We ran DFT (PBEsol) on RuMoN2 (space group P4/mmm) and found that its unit-cell volume is 39.15 Å³ and its number of atoms in the cell is 4.
When zinc indium selenide (space group I-4) is calculated with r2SCAN meta-GGA, the conventional cell volume (14 atoms) is 385.0 Å³.
When Sn₃S (space group Pmm2) is calculated with vdW-DF-cx, the unit cell volume is 107.8 Å³ and the number of atoms in the cell is 4.
We ran r2SCAN meta-GGA on BaGaGe (space group P63/mmc) and found that its conventional cell volume (Z = 4) is 334.4 Å³ and its volume per atom is 27.87 Å³.
We ran PET-MAD-S 1.6 (machine-learned potential) on ordered Hf₀.₂₅Ti₀.₇₅Si (space group Pmmm) and found that its unit cell volume is 121.8 Å³ and its number of atoms in the cell is 8.
We ran r2SCAN+U on Cs₇Fe₈Ge₁₅O₄₄(AsO₄) (space group P1) and found that its unit-cell volume is 1434 Å³, its number of formula units Z is 1 and its volume per atom is 18.15 Å³.
We ran LAK on Ga2Al2NP3 (space group P3m1) and found that its conventional cell volume is 145.9 Å³ and its number of atoms in the cell is 8.
We ran DFT (PBEsol) on CsAsF6 (space group R-3) and found that its unit-cell volume (hexagonal axes) is 430.3 Å³ and its number of formula units Z is 3.